Computed values

With DFT-PBEsol, we obtain for AgZn2 (P6_3/mmc) a unit cell volume (12 atoms) of 176.2 Å³ and a volume per atom of 14.68 Å³.
With MACE-MPA-0 (machine-learned potential), we obtain for ordered Hg0.25Zn0.75S0.5Se0.5 (Cm) a unit cell volume of 752.2 Å³, a number of atoms in the cell of 32 and a volume per atom of 23.51 Å³.
With PET-OMat-S (machine-learned potential), we obtain for AgCs3MoO8W (P3m1) a cell volume of 305.1 Å³ and a number of atoms in the cell of 14.
Calculations on BrCl6Mg2Rb3 (I4/mmm) with r²SCAN+rVV10 yield a unit cell volume of 655.7 Å³ and a number of formula units Z of 2.
With HSEsol, we obtain for Bi2Se2Te (I4/mmm) a unit-cell volume (Z = 2) of 290.4 Å³.
Calculations on HfIr7 (Fm-3m) with DFT-PBEsol yield a volume of the conventional unit cell of 465.2 Å³ and a number of atoms in the cell of 32.
With r²SCAN+rVV10, we obtain for Bi3Sc4Se (Cmmm) a unit-cell volume (Z = 2) of 402.4 Å³ and a volume per atom of 25.15 Å³.
Calculations on CaTaSbO6 (F-43m) with SevenNet-0+D3(BJ) (machine-learned potential) yield a volume of the unit cell of 485.7 Å³, a number of formula units Z of 4 and a volume per atom of 13.49 Å³.
With PBE+D3(BJ), we obtain for Mo3WS4Se4 (R3m) a unit cell volume (hexagonal axes) of 659.7 Å³ and a number of atoms in the cell of 36.
Calculations on NaCl-type BiLu with PET-OMAD-S (machine-learned potential) yield a cell volume V (Z = 4) of 238.7 Å³ and a volume per atom of 29.83 Å³.
With HSEsol, we obtain for SrMg2As2 (P-3m1) a unit cell volume (5 atoms) of 122.3 Å³ and a volume per atom of 24.46 Å³.
Calculations on CaH2Pd (Cmcm) with DFT (r2SCAN) yield a unit cell volume (Z = 4) of 210.1 Å³.
With DFT (r2SCAN), we obtain for CsH5HfO5 (P-1) a volume of the unit cell (24 atoms) of 287.3 Å³.
With hybrid DFT (HSE06), we obtain for BiNbO4 (I41/a) a unit cell volume of 320.3 Å³, a number of formula units Z of 4 and a volume per atom of 13.35 Å³.
With r²SCAN+rVV10, we obtain for Rb3Te8ThTm3 (R-3m) a conventional cell volume (hexagonal axes) of 1725 Å³ and a number of formula units Z of 3.
With DFT (r2SCAN), we obtain for CsBr3 (R-3m) a cell volume (hexagonal axes) of 710.9 Å³ and a number of atoms in the cell of 12.
Calculations on AlB2-type B2V (P6/mmm) with DFT (r2SCAN) yield a unit-cell volume (3 atoms) of 23.26 Å³ and a volume per atom of 7.753 Å³.
Calculations on Cu2O8Ti3 (C2/m) with DFT (r2SCAN) yield a volume of the unit cell of 283.3 Å³, a number of formula units Z of 2 and a volume per atom of 10.89 Å³.
Calculations on AuGe4La2Ni (Amm2) with SevenNet-0 (machine-learned potential) yield a volume of the unit cell (Z = 2) of 336.7 Å³.
Calculations on CMg2 (Fm-3m) with hybrid DFT (HSE06) yield a unit cell volume (12 atoms) of 158.5 Å³.
Calculations on Pt3SbSnZn3 (Pmm2) with DFT-PBEsol yield a unit cell volume of 132.5 Å³ and a number of atoms in the cell of 8.
With DFT (LDA), we obtain for Mo2PtS3Se3 (P3m1) a unit cell volume (Z = 1) of 165.7 Å³.
With PET-OMat-S (machine-learned potential), we obtain for Ge5Si9 (Imm2) a unit cell volume (Z = 2) of 602.1 Å³ and a volume per atom of 21.50 Å³.
Calculations on BeP2 (I-42d) with hybrid DFT (HSE06) yield a unit cell volume (Z = 8) of 411.8 Å³.